Computed values

formula, space group, system, theory, result
Rb6Si10O23, Amm2, -, HSE06, ε_inf 2.33; refraction index 1.53; birefringence Δn 0.005; sub-bandgap reflectance 0.043; electronic polarizability 45.0 Å³ per formula unit
Rb2SiH6, Fm-3m, -1% biaxial strain in the (111) plane, mTASK, electron effective mass 0.49 mₑ